When a tellurium vacancy defect in CdZn2Te3 (#9) (4a site at x = 0.13, y = 0.26, z = 0.87, growth conditions giving the lowest defect formation energy) is calculated with r2SCAN+rVV10 with HSE06 band edges (remark: further charges may be stable), the energy of formation for net charge +2 with the electron chemical potential at the VBM is 0.61 eV, the energy of formation for net charge +1 with the electron chemical potential at the VBM is 1.77 eV, the energy of formation for net charge 0 with the electron chemical potential at the VBM is 2.13 eV, the energy of formation for net charge -1 with the electron chemical potential at the VBM is 3.85 eV, the energy of formation for net charge -2 with the electron chemical potential at the VBM is 5.12 eV and the energy of formation for net charge -3 with the electron chemical potential at the VBM is 7.56 eV.
When B on As's site in zinc-blende GaAs (F-43m) (in the growth that favours it most) is calculated with r2SCAN with HSE06 band edges (remark: further charges may be stable), the energy of formation for net charge 0 with the electron chemical potential at the VBM is 2.70 eV, the energy of formation for net charge -1 with the electron chemical potential at the VBM is 2.73 eV and the energy of formation for net charge -2 with the electron chemical potential at the VBM is 2.85 eV.